With LDA, we obtain for L12 Al₃Sc in Pm-3m a unit cell volume (4 atoms) of 65.55 Å³.